{"formula": "strontium cobalt vanadium oxide (Sr2CoVO6)", "sg": "Fm-3m", "xc": "HSE06", "volume of the conventional unit cell [Å³]": 432.1, "number of formula units Z": 4, "volume per atom [Å³]": 10.80}
{"formula": "high-temperature hexagonal cesium trichlorocuprate(II)", "sg": "P63/mmc", "xc": "PET-OMat-S (machine-learned potential)", "volume of the conventional unit cell [Å³]": 279.5, "number of formula units Z": 2}
{"formula": "calcium lead telluride (CaPb4Te5)", "sg": "I4/m", "xc": "HSE06", "volume of the conventional unit cell [Å³]": 685.4, "number of atoms in the cell": 20}
{"formula": "ErSi (erbium monosilicide)", "sg": "Cmcm", "xc": "PBEsol", "volume of the conventional unit cell (Z = 4) [Å³]": 162.5}
{"formula": "Cd3Hg3Se2Te4", "sg": "Cm", "xc": "r2SCAN", "volume of the conventional unit cell (Z = 2) [Å³]": 797.7}
{"formula": "Mg2Pb", "sg": "Pnma", "xc": "r2SCAN", "volume of the conventional unit cell (Z = 4) [Å³]": 296.6}
{"formula": "Ti3Mo2Pt", "sg": "P4/mmm", "xc": "PET-OMat-S (machine-learned potential)", "volume of the conventional unit cell (Z = 1) [Å³]": 94.69}
{"formula": "Ga2Pb intermetallic", "sg": "Fd-3m", "xc": "PBE", "volume of the conventional unit cell (24 atoms) [Å³]": 562.8, "volume per atom [Å³]": 23.45}
{"formula": "Cu4VO4", "sg": "I-4", "xc": "PBEsol", "volume of the conventional unit cell (Z = 2) [Å³]": 198.0}
{"formula": "NaDyO2", "sg": "Fd-3m", "xc": "r²SCAN+rVV10", "volume of the conventional unit cell (64 atoms) [Å³]": 871.0, "volume per atom [Å³]": 13.61}
{"formula": "half-Heusler HfPdSn", "xc": "r²SCAN0", "volume of the conventional unit cell [Å³]": 249.6, "number of atoms in the cell": 12}
{"formula": "ThCu2 intermetallic", "sg": "P6/mmm", "xc": "PET-OMat-S (machine-learned potential)", "volume of the conventional unit cell [Å³]": 58.12, "number of formula units Z": 1, "volume per atom [Å³]": 19.37}
{"formula": "ordered In0.5Ga0.5N", "sg": "P3m1", "xc": "r²SCAN+rVV10", "volume of the conventional unit cell [Å³]": 53.63, "number of atoms in the cell": 4}
{"formula": "BaSrCdLaTe4", "sg": "P2/m", "xc": "HISS", "volume of the conventional unit cell (Z = 1) [Å³]": 287.5}
{"formula": "iron palladium antimonide (FePd12Sb3)", "sg": "P4/mmm", "xc": "r2SCAN", "volume of the conventional unit cell [Å³]": 252.6, "number of formula units Z": 1}
{"formula": "BePb3S3Se", "sg": "Pmmm", "xc": "r2SCAN", "volume of the conventional unit cell (8 atoms) [Å³]": 193.2, "volume per atom [Å³]": 24.15}
{"formula": "HCdOCl", "sg": "P63mc", "xc": "SevenNet-0 (machine-learned potential)", "volume of the conventional unit cell (Z = 2) [Å³]": 129.7}
{"formula": "cadmium zinc sulfide (Cd2ZnS3)", "sg": "Cm", "xc": "PET-OMAD-S (machine-learned potential)", "volume of the conventional unit cell (12 atoms) [Å³]": 273.0, "volume per atom [Å³]": 22.75}
{"formula": "lanthanum scandium oxide (LaSc3O6)", "sg": "P63/m", "xc": "PBE", "volume of the conventional unit cell (Z = 2) [Å³]": 276.6}
{"formula": "Cs2CuAs2O7", "sg": "Imm2", "xc": "r2SCAN", "volume of the conventional unit cell [Å³]": 581.0, "number of formula units Z": 2}
{"formula": "BaLaFe2O5", "sg": "Pmma", "xc": "PBE+U", "volume of the conventional unit cell [Å³]": 256.1, "number of formula units Z": 2}
{"formula": "rhombohedral elemental bismuth", "sg": "R-3m", "xc": "PBE", "volume of the conventional unit cell (hexagonal axes) [Å³]": 220.7, "number of atoms in the cell": 6, "volume per atom [Å³]": 36.79}
{"formula": "CsInBiH", "sg": "P3m1", "xc": "PBEsol", "volume of the conventional unit cell (4 atoms) [Å³]": 129.2, "volume per atom [Å³]": 32.30}
{"formula": "indium aluminum antimonide (InAlSb2)", "sg": "P3m1", "xc": "PBE+D3(BJ)", "volume of the conventional unit cell [Å³]": 128.6, "number of formula units Z": 1}